{"formula": "trigonal Ir8MgSc3", "sg": "P3m1, No. 156", "xc": "DFT (r2SCAN)", "energy above hull [meV/atom]": 0.0, "cohesive energy [eV/atom]": 6.63, "states at Fermi level [per eV per atom]": 0.42, "unenhanced Sommerfeld coefficient [mJ/(mol K²)]": 11.8, "density [g/cm³]": 14.29, "formation energy with spin-orbit coupling [eV/atom]": -0.741}
{"formula": "orthorhombic C2Co3Ta6V3", "sg": "Imm2, No. 44", "xc": "DFT (r2SCAN)", "energy above hull [meV/atom]": 10, "cohesive energy [eV/atom]": 6.91, "states at Fermi level [per eV per atom]": 0.63, "unenhanced Sommerfeld coefficient [mJ/(mol K²)]": 20.9, "density [g/cm³]": 12.64, "formation energy with spin-orbit coupling [eV/atom]": -0.403}